DFT results

CaZnN in P42/mmc / HSE06 hybrid DFT / unit-cell volume 99.83 Å³ / number of formula units Z 2
rhombohedral Cu₂Ge₂STe₃ in R3m / HSE06 hybrid DFT / unit-cell volume (hexagonal axes) 515.1 Å³ / number of formula units Z 3
tetragonal Mo₂CrSi in P4₂/mmc / r2SCAN meta-GGA / unit-cell volume 111.6 Å³ / number of atoms in the cell 8 / volume per atom 13.95 Å³
cubic Ta₃Ru₄Ge in Im3̄m / DFT (PBEsol) / unit-cell volume 239.8 Å³ / number of atoms in the cell 16
orthorhombic BaSrTh₂Sc₄Pt₂Ge₂N₂ in Pmma / r2SCAN meta-GGA / unit-cell volume 624.4 Å³ / number of atoms in the cell 28 / volume per atom 22.30 Å³
orthorhombic Te₂V₂O₉ in Fdd2 / MACE-MPA-0 (machine-learned potential) / unit-cell volume (104 atoms) 1450 Å³
cubic MgCd₃O₄ in P4̄3m / MACE-MPA-0 (machine-learned potential) / unit-cell volume 125.2 Å³ / number of formula units Z 1 / volume per atom 15.65 Å³
monoclinic CrSO₄·3H₂O in Cc / r²SCAN+U / unit-cell volume 556.8 Å³ / number of formula units Z 4